formula  space group  system  theory  change in volume [%]
Bi-I  -  under 4 GPa  DFT-PBEsol  -7.737
4H-Ag  P63/mmc  at 5 GPa  DFT-PBEsol  -3.738